First-principles data

monoclinic Bi2ScAlO6 (P21/c), free carriers (electrons) / r2SCAN with spin–orbit coupling / peak τ-scaled power factor σS²/τ at 300 K 16 ×10¹⁰ W/(m K² s) / peak τ-scaled power factor σS²/τ at 600 K 34 ×10¹⁰ W/(m K² s) / peak τ-scaled power factor σS²/τ at 900 K 43 ×10¹⁰ W/(m K² s)
Sr2NpSe4 (Pbam) / r2SCAN+rVV10 / electron band mass 10.00 m₀
HfZr5Ru4 (P4/mmm) / DFT-r2SCAN / atomic volume 18.3 A^3/atom
hexagonal ErPt2Zn3 (P6/mmm) / PET-OMat-S (machine-learned potential) (remark: without LO-TO splitting) / ω_max(Γ) 254 1/cm